DFT results

| Formula | Space group | System | Method | Néel point from a fit to magnetic orders with the HSE06 hybrid functional [K] |
|---|---|---|---|---|
| Na$_2$CuCoF$_7$ | C2/c | transition: Néel | HSE06 fit to orders, Monte Carlo | 71 |